Simulation summary

According to r2SCAN, Na2NiZnO4 (P2/m, #10) (+2.4% uniaxial strain parallel to [100]) has a maximum first-shell Ni–neighbour separation r_max of 1.926 angstrom and a mean transverse strain ε_trans of -0.556 %.